Computed values

formula; symmetry; case; functional; median mean free path of heat-carrying phonons [nm]; median speed of heat-carrying phonons [km s⁻¹]; median phonon scattering time for heat-carrying modes [ps]
hexagonal ordered Ba0.5Sr0.5As; P-62m, #189; T = 300 K; r2SCAN+rVV10; 25; 2.0; 11